With DFT-r2SCAN, we obtain for glassy (In2O3)0.504(WO3)0.315(Ga2O3)0.071(SnO2)0.11 (remark: a learned potential made the glass) a static relative permittivity of 17.337. Calculations on glassy In2O3–Ga2O3 (74 mol% In2O3, 26 mol% Ga2O3) with DFT-r2SCAN (remark: a learned potential made the glass) yield a static relative permittivity of 14.138. With DFT-r2SCAN, we obtain for amorphous Ge35As9Se56 (remark: a learned potential made the glass) a static relative permittivity of 11.7. Calculations on amorphous Sn61Si27In12 oxide with DFT-r2SCAN (remark: a learned potential made the glass) yield a static relative permittivity of 11.489. With DFT-r2SCAN, we obtain for glassy B54N46 (at.%, mass density 2.151 g cm⁻³) (remark: a learned potential made the glass) a static relative permittivity of 6.901. With DFT-r2SCAN, we obtain for amorphous Si71Al29 oxide (remark: a learned potential made the glass) a static relative permittivity of 4.610. Calculations on glassy Al0.48La0.34Hf0.18O0.667N0.615 with DFT-r2SCAN (remark: a learned potential made the glass) yield a static relative permittivity of 18.789. With DFT-r2SCAN, we obtain for glassy (Nb2O5)0.58(La2O3)0.42 (remark: a learned potential made the glass) a static relative permittivity of 22.620. Calculations on amorphous Si24S53Se13Te10 with DFT-r2SCAN (remark: a learned potential made the glass) yield a static relative permittivity of 5.984. Calculations on glassy (TiO2)0.54(HfO2)0.46 with DFT-r2SCAN (remark: a learned potential made the glass) yield a static relative permittivity of 24.031. Calculations on amorphous Si81Mg11Al8 oxide with DFT-r2SCAN (remark: a learned potential made the glass) yield a static relative permittivity of 4.382. With DFT-r2SCAN, we obtain for glassy (Al2O3)0.681(GeO2)0.23(B2O3)0.088 (remark: a learned potential made the glass) a static relative permittivity of 9.275. Calculations on glassy Si0.71Al0.29O1.108N0.498 with DFT-r2SCAN (remark: a learned potential made the glass) yield a static relative permittivity of 7.266. Calculations on glassy Si0.54Al0.46O0.725N0.697 with DFT-r2SCAN (remark: a learned potential made the glass) yield a static relative permittivity of 8.605. With DFT-r2SCAN, we obtain for glassy Zr0.9Al0.1O1.3N0.433 (remark: a learned potential made the glass) a static relative permittivity of 25.9. With DFT-r2SCAN, we obtain for glassy B44H30N26 (mass density 2.040 g cm⁻³) (remark: a learned potential made the glass) a static relative permittivity of 6.409. Calculations on amorphous Si54Al31Zr8Ca7 oxynitride with 48% N with DFT-r2SCAN (remark: a learned potential made the glass) yield a static relative permittivity of 9.167. With DFT-r2SCAN, we obtain for glassy (GeO2)0.675(Ta2O5)0.325 (remark: a learned potential made the glass) a static relative permittivity of 11.084.